Simulation summary

[r²SCAN shifted to the HSE06 gap] monoclinic Ca5ZnO6 in C2/m, no. 12: direct absorption edge (α = 1 μm⁻¹) = 5.16 eV, theoretical offset of the absorption onset above the band gap = 0.01 eV, direct absorption edge (α = 10 μm⁻¹) = 5.83 eV, direct optical absorption coefficient α at λ = 589 nm = 0.00 per μm, photovoltaic efficiency limit of a 0.5 μm film from direct optical transitions = 0.0 %
[r²SCAN+U+rVV10 shifted to the HSE06 gap] triclinic LiVH4P4O14 in P-1, no. 2: direct absorption edge (α = 1 μm⁻¹) = 5.42 eV, theoretical offset of the absorption onset above the band gap = 1.82 eV, direct absorption edge (α = 10 μm⁻¹) = 5.56 eV, direct optical absorption coefficient α at λ = 589 nm = 0.00 per μm, photovoltaic efficiency limit of a 0.5 μm film from direct optical transitions = 0.0 %
[r²SCAN shifted to the HSE06 gap] RbTmP4O12 in P21/c (remark: 4f levels left out): direct absorption edge (α = 1 μm⁻¹) = 8.34 eV, theoretical offset of the absorption onset above the band gap = 0.76 eV, direct absorption edge (α = 10 μm⁻¹) = 8.80 eV, direct optical absorption coefficient α at λ = 589 nm = 0.00 per μm, photovoltaic efficiency limit of a 0.5 μm film from direct optical transitions = 0.0 %
[r²SCAN+U+rVV10 shifted to the HSE06 gap] CoRe2O8 in P-3m1: direct absorption edge (α = 1 μm⁻¹) = 3.95 eV, theoretical offset of the absorption onset above the band gap = 0.13 eV, direct absorption edge (α = 10 μm⁻¹) = 4.36 eV, direct optical absorption coefficient α at λ = 589 nm = 0.00 per μm, photovoltaic efficiency limit of a 0.5 μm film from direct optical transitions = 0.1 %
[r²SCAN shifted to the HSE06 gap] orthorhombic TlY2F7 in Cmmm, no. 65: direct absorption edge (α = 1 μm⁻¹) = 6.93 eV, theoretical offset of the absorption onset above the band gap = 0.31 eV, direct absorption edge (α = 10 μm⁻¹) = 7.05 eV, direct optical absorption coefficient α at λ = 589 nm = 0.00 per μm, photovoltaic efficiency limit of a 0.5 μm film from direct optical transitions = 0.0 %
[r²SCAN+rVV10 shifted to the HSE06 gap] orthorhombic PbGa2Se2S2 in Cccm, no. 66: direct absorption edge (α = 1 μm⁻¹) = 3.14 eV, theoretical offset of the absorption onset above the band gap = 0.26 eV, direct absorption edge (α = 10 μm⁻¹) = 3.38 eV, direct optical absorption coefficient α at λ = 589 nm = 0.00 per μm, photovoltaic efficiency limit of a 0.5 μm film from direct optical transitions = 2.9 %
[r²SCAN+rVV10 shifted to the HSE06 gap] triclinic C7H10N2O2 in P-1, no. 2: direct absorption edge (α = 1 μm⁻¹) = 4.70 eV, theoretical offset of the absorption onset above the band gap = 0.08 eV, direct absorption edge (α = 10 μm⁻¹) = 4.80 eV, direct optical absorption coefficient α at λ = 589 nm = 0.00 per μm, photovoltaic efficiency limit of a 0.5 μm film from direct optical transitions = 0.0 %
[r²SCAN+rVV10 shifted to the HSE06 gap] triclinic C12H23PSe in P-1, no. 2: direct absorption edge (α = 1 μm⁻¹) = 5.20 eV, theoretical offset of the absorption onset above the band gap = 0.12 eV, direct absorption edge (α = 10 μm⁻¹) = 5.85 eV, direct optical absorption coefficient α at λ = 589 nm = 0.00 per μm, photovoltaic efficiency limit of a 0.5 μm film from direct optical transitions = 0.0 %